Computed values

Crystal & Symmetry & Method & Remark & Bulk-to-shear modulus ratio & Longitudinal sound velocity [km s⁻¹] & Transverse sound velocity [km s⁻¹] & Debye sound velocity v$_D$ [km s⁻¹] & Debye characteristic temperature [K] & Minimum lattice thermal conductivity [W/m·K] \\
\hline
Fe6 La12 Sn1 & Im$\bar{3}$ & r²SCAN & metallic, and in good metals electrons carry most of the heat & 2.69 & 2.94 & 1.46 & 1.64 & 159 & 0.35 \\
Cu2 Ge1 Nb2 Si1 & P4mm & r²SCAN & metallic, and in good metals electrons carry most of the heat & 1.95 & 6.26 & 3.46 & 3.85 & 472 & 1.2 \\